DFT results

1. ordered Cd0.75Zn0.25Te (P-43m), migration of the zinc vacancy, ion charge: 2, path: the easiest: r²SCAN+rVV10 on a learned potential's paths migration barrier by its own sites alone 1.32 eV